alpha-elemental tantalum was studied in PBEsol, where its volume of the conventional unit cell equals 35.31 Å³, its number of atoms in the cell equals 2 and its volume per atom equals 17.66 Å³. Within SevenNet-l3i5 (machine-learned potential), Bi2 Ge1 Se2 Te2 in R-3m (remark: doubtful: it relaxed to a cell whose proportions differ from the given one's by over 8%) is found to have a volume of the conventional unit cell (hexagonal axes) of 629.9 Å³ and a number of atoms in the cell of 21.